Formula & Symmetry & Theory & Result \\
\hline
Zr-Bi compound Zr$_{4}$Bi$_{3}$ & I$\bar{4}$3d & DFT (r2SCAN) & distance between the nearest zirconium and bismuth atoms 3.02 angstrom \\
platinum antimonide (Pt$_{3}$Sb$_{2}$) & P$\bar{3}$m1 & DFT (r2SCAN) & distance between the nearest platinum and antimony atoms 2.62 angstrom; first-neighbor distance r(Pt–Pt) 2.87 angstrom \\
potassium silver oxide (K$_{3}$AgO$_{2}$) & Pnnm & DFT (r2SCAN) & distance between the nearest silver and oxygen atoms 2.02 angstrom; distance between the nearest potassium and oxygen atoms 2.58 angstrom \\
V-Al compound V$_{13}$Al$_{3}$ & Amm2 & DFT (r2SCAN) & first-neighbor distance r(V–V) 2.53 angstrom; distance between the nearest vanadium and aluminum atoms 2.61 angstrom \\
Ce-Mg-Ag compound CeMgAg & P$\bar{6}$2m & DFT (r2SCAN) & distance between the nearest magnesium and silver atoms 2.84 angstrom; distance between the nearest cerium and silver atoms 3.19 angstrom \\
samarium holmium chloride (SmHoCl$_{3}$) & C2/m & r2SCAN+rVV10 & distance between the nearest holmium and chlorine atoms 2.72 angstrom; distance between the nearest samarium and chlorine atoms 2.74 angstrom \\
sodium octahydrotriborate & Pmmn & r2SCAN+rVV10 & distance between the nearest boron and hydrogen atoms 1.20 angstrom; distance between the nearest sodium and hydrogen atoms 2.31 angstrom \\
KSr$_{2}$AtO$_{6}$ & R$\bar{3}$ & DFT (r2SCAN) & distance between the nearest astatine and oxygen atoms 1.99 angstrom; distance between the nearest strontium and oxygen atoms 2.49 angstrom; distance between the nearest potassium and oxygen atoms 2.60 angstrom \\
Cs$_{3}$Pu(PO$_{4}$)$_{2}$ & C2/m & DFT (r2SCAN) & distance between the nearest phosphorus and oxygen atoms 1.52 angstrom; distance between the nearest plutonium and oxygen atoms 2.35 angstrom; distance between the nearest cesium and oxygen atoms 2.93 angstrom \\
ErZnGa & P63/mmc & DFT (r2SCAN) & distance between the nearest zinc and gallium atoms 2.50 angstrom; distance between the nearest erbium and zinc atoms 3.08 angstrom \\
Mn-Au compound Mn$_{3}$Au$_{7}$ & C2/m & DFT (r2SCAN) & distance between the nearest manganese and gold atoms 2.77 angstrom; first-neighbor distance r(Au–Au) 2.86 angstrom \\
Ge$_{2}$Rh$_{2}$Tb & I4/mmm & DFT (r2SCAN) & distance between the nearest rhodium and germanium atoms 2.44 angstrom; distance between the nearest terbium and germanium atoms 3.17 angstrom \\
Ca$_{4}$SbAsN & Cmcm & r2SCAN+rVV10 & distance between the nearest calcium and nitrogen atoms 2.34 angstrom; distance between the nearest calcium and arsenic atoms 3.08 angstrom; distance between the nearest calcium and antimony atoms 3.10 angstrom \\
calcium silver mercury chloride (CaAg$_{2}$HgCl$_{6}$) & R3 & r2SCAN+rVV10 & distance between the nearest mercury and chlorine atoms 2.62 angstrom; distance between the nearest silver and chlorine atoms 2.63 angstrom; distance between the nearest calcium and chlorine atoms 2.70 angstrom \\
strontium cobalt rhodium arsenide (SrCoRhAs$_{2}$) & I$\bar{4}$m2 & DFT (r2SCAN) & distance between the nearest cobalt and arsenic atoms 2.40 angstrom; distance between the nearest rhodium and arsenic atoms 2.40 angstrom; distance between the nearest strontium and arsenic atoms 3.33 angstrom \\
Ca2Ga2Al & C2/m & DFT (r2SCAN) & distance between the nearest gallium and aluminum atoms 2.62 angstrom; first-neighbor distance r(Ga–Ga) 2.65 angstrom; distance between the nearest calcium and gallium atoms 3.13 angstrom \\